DFT results

- orthorhombic Al2SSe2 in Imm2: MACE-MPA-0 (machine-learned potential) conventional cell volume (10 atoms) 247.4 Å³
- orthorhombic BaB2C4 in Amm2: DFT (r2SCAN) cell volume V 187.7 Å³, number of atoms in the cell 14, volume per atom 13.41 Å³
- orthorhombic Cu2GeSe3: PET-OMAD-S (machine-learned potential) unit cell volume (12 atoms) 253.6 Å³
- Ba2BN2Cl in R-3m: LAK conventional cell volume (hexagonal axes) 445.6 Å³, number of atoms in the cell 18
- GeSi7 in R3m: DFT (PBEsol) volume of the conventional unit cell (hexagonal axes) 488.2 Å³, number of atoms in the cell 24
- orthorhombic RhNiAl2 in Cmmm: MACE-MPA-0 (machine-learned potential) unit cell volume (8 atoms) 103.1 Å³
- rhombohedral Ti2InN in R-3m: MACE-MPA-0 (machine-learned potential) volume of the conventional unit cell (hexagonal axes, Z = 3) 175.6 Å³
- monoclinic NaO2F2 in C2/m: vdW-DF3-opt2 volume of the conventional unit cell 127.5 Å³, number of atoms in the cell 10
- monoclinic Hg3ZnSe2TeS in Pm: DFT (PBEsol) cell volume (8 atoms) 221.8 Å³, volume per atom 27.72 Å³
- trigonal La2YAlO6 in P3m1: DFT (PBE) cell volume V (Z = 1) 140.7 Å³
- orthorhombic Sc4Te3Se in Cmmm: DFT (r2SCAN) unit cell volume (16 atoms) 388.3 Å³
- cubic KF in Fm-3m: SevenNet-l3i5+D3(BJ) (machine-learned potential) unit cell volume (Z = 4) 152.7 Å³